Calculated properties

* GaNbSe2Te2 in P-6m2: r2SCAN+D3(BJ) volume of the unit cell 143.7 Å³, number of formula units Z 1, volume per atom 23.95 Å³
* BaLa2ZnTe5 in #140: PET-MAD-S 1.6 (machine-learned potential) volume of the unit cell 1206 Å³, number of formula units Z 4
* BaSm2Mo4O16 in #15: DFT-HSE06 volume of the unit cell 1340 Å³, number of atoms in the cell 92
* ZrPb2 in #11: DFT-PBEsol volume of the unit cell (Z = 2) 147.9 Å³
* Pd3Au7 in #8: DFT-r2SCAN volume of the unit cell (Z = 4) 667.6 Å³
* RuSi2O6 in #15: DFT-r2SCAN volume of the unit cell (36 atoms) 415.1 Å³, volume per atom 11.53 Å³
* indium bismuthide in #129: WC volume of the unit cell (Z = 2) 120.1 Å³
* CdHg3I8 in Pmm2: PBE+D3(BJ) volume of the unit cell 482.6 Å³, number of formula units Z 1